Within r2SCAN with HSE06 band edges, a-HfO2 with a largely disordered Lu overlayer, interfacial oxygen 4.5 nm⁻² (remark: a learned potential made the glass; doubtful) is found to have a hole barrier of 4.568 eV.